- Zr2PdSi2 (#127): GGA-PBEsol cell volume V 165.9 Å³, number of atoms in the cell 10